- a-SnO2-Ga2O3-ZnO (19.8 mol% Ga2O3 and 12 mol% ZnO, balance SnO2): r2SCAN+rVV10 (remark: a learned potential made the glass; this method failed its lab check; its conductivities tend to be low) Allen–Feldman κ at 100 K 0.451 W/(m·K), Allen–Feldman κ at 150 K 0.608 W/(m·K), Allen–Feldman κ at 200 K 0.718 W/(m·K), Allen–Feldman κ at 250 K 0.795 W/(m·K), Allen–Feldman κ at 400 K 0.918 W/(m·K), Allen–Feldman κ at 500 K 0.955 W/(m·K)
- BiSb3Te6 [Cm], Te on Sb's site, site 2a at 0.5 0 0.5, in the growth that favours it most: r2SCAN+rVV10 with HSE06 band edges ΔEf(q = +1) with the Fermi energy at the VBM 0.41 eV, ΔEf(q = 0) with the Fermi energy at the VBM 0.80 eV, ΔEf(q = -1) with the Fermi energy at the VBM 1.25 eV, ΔEf(q = -2) with the Fermi energy at the VBM 2.03 eV, ΔEf(q = -3) with the Fermi energy at the VBM 2.69 eV
- SrGe0.75Sn0.25O3/Bi0.5La0.5GaO3 on SrTiO3(001): a dielectric-dependent hybrid+SOC (remark: this method failed a lab check: barrier for electrons) conduction band discontinuity ΔEc (positive if higher in Bi0.5La0.5GaO3) 1.806 eV
- Cl6 K1 Pb1 Rh1 [P-31c]: r2SCAN+rVV10 E above hull 66 meV atom⁻¹, cohesive energy (E_coh) 3.33 eV atom⁻¹, theoretical density 3.66 g/cm^3, energy of formation including the spin-orbit interaction -1.329 eV atom⁻¹
- Ca1 Cr1 F5 [C2/c], (1 0 0) surface plane: DFT (r2SCAN) γ_surf 0.67 J/m²
- C14H16CdN2O6 [P21/c]: r2SCAN+rVV10 modulus of rigidity (G) 5.5 GPa, modulus of elasticity in tension 14.9 GPa, Poisson's ratio ν 0.37, theoretical density 1.92 g/cm^3, bulk modulus 15.4 GPa, elastic anisotropy (universal index) 2.7
- YBS3 [P21/c], holes: HSE06+SOC thermoelectric power (TEP) at 300 K with doping of 1e+18 per cubic centimetre 607 μV K⁻¹, thermoelectric power (TEP) at 300 K with doping of 1e+19 per cubic centimetre 409 μV K⁻¹, thermoelectric power (TEP) at 300 K with doping of 1e+20 per cubic centimetre 216 μV K⁻¹, thermoelectric power (TEP) at 300 K with doping of 1e+21 per cubic centimetre 71 μV K⁻¹
- B1 Rh6 Y2 [Fm-3m]: DFT (r2SCAN) Re εr at 633 nm wavelength 0.40, ε″(633 nm) 9.7
- Am1 Cr2 La3 O12 V2 [P2]: r2SCAN+U chromium electric field gradient (Vzz) 0.80 ×10²¹ V/m², EFG asymmetry parameter η at the Cr site 0.88, unsigned quadrupole coupling constant (QCC) of Cr 2.89 MHz, highest pure quadrupole resonance frequency of chromium 1.62 MHz, vanadium electric field gradient (Vzz) 6.83 ×10²¹ V/m², EFG asymmetry parameter η at the V site 0.77
- C8H14N4O6P2 [P-1]: r2SCAN+rVV10 shifted to the HSE06 gap static refractive index n(0) 1.72, ε_inf 2.95, n at 589 nm 1.75, long-wavelength Δn 0.276, Δn(589 nm) 0.315, Abbe's number 26
- Pd2 Rh1 V2 [I4/mmm]: DFT (r2SCAN) bulk modulus B0 194 GPa
- MnPd2In [Fm-3m], at 10 GPa: DFT-LDA total magnetic moment per atom 0.98 μ_B/atom
- Gd1 P2 Rb1 Se6 [P21]: r2SCAN+rVV10 total magnetic moment per atom 0.70 μ_B/atom
- Ag1 Ca1 In1 Mg1 [F-43m]: DFT (r2SCAN) elastic stiffness C11 59.3 GPa, elastic stiffness C12 42.1 GPa, elastic stiffness C44 25.4 GPa
- Pt1 Y2 Zn16 [R3m]: DFT (r2SCAN) shortest Zn–Zn distance 2.52 Å, Pt–Zn nearest-neighbor distance 2.63 Å, Y–Pt nearest-neighbor distance 3.04 Å, Y–Zn nearest-neighbor distance 3.07 Å
- BaGa2SiS6 [P1], at 300 K: DFT (r2SCAN) a-axis lattice thermal conductivity 1.1 W/(m·K), κ_lat (b axis) 1.1 W/(m·K), c-axis phonon thermal conductivity kph 1.0 W/(m·K)
- Ag8 Al4 Ga1 [Amm2]: DFT (r2SCAN) interband imaginary permittivity ε″ at 0.5 eV 141, interband imaginary permittivity ε″ at 0.75 eV 68, interband imaginary permittivity ε″ at 1 eV 38, interband imaginary permittivity ε″ at 1.25 eV 26, interband imaginary permittivity ε″ at 1.5 eV 21, interband imaginary permittivity ε″ at 2 eV 19
- BaSb2O6(11-20) (P-31m) on an InP(100) (F-43m) substrate: r2SCAN+rVV10 shortest interatomic distance across the interface 1.53 Å, interface dipole 0.100 eV
- Al2 Co2 Cu1 Ir1 Mn2 [P-4m2], P-4m2 order with 67% unlike pairs: DFT (r2SCAN) (remark: doubtful: it includes the strain energy of another functional's geometry) energy relative to the P-4m2 ordering with 100% unlike pairs 3.691 meV atom⁻¹
- Ca5 O6 Sr1 [C2/m], -1.5% biaxial strain in the (001) plane: QSGW computed minimum direct band gap 7.529 eV
- Cu3 Fr3 Sb2 [R-3m]: hybrid DFT (HSE06) computed bandgap energy 1.82 eV
- O6 Pb1 Ti2 [C2/m], lead vacancy: r2SCAN with HSE06 band edges (remark: further charges may be stable) (3+/4+) thermodynamic transition level above the valence band edge 1.08 eV, (3+/4+) thermodynamic transition level below the conduction band edge 1.14 eV, (0/3+) thermodynamic transition level above the valence band edge 1.27 eV, (0/3+) thermodynamic transition level below the conduction band edge 0.95 eV, (4−/0) thermodynamic transition level above the valence band edge 1.77 eV, (4−/0) thermodynamic transition level below the conduction band edge 0.45 eV
- Au1 Pd7 Sb2 [I4/mmm]: DFT (r2SCAN) volume 17.7 A^3/atom
- La2 P2 Pd1 Pt1 [P-6m2], +1% biaxial strain in the (0001) plane: hybrid DFT (HSE06) softest optical mode frequency at q = 0 (negative if unstable) 74.27 cm-1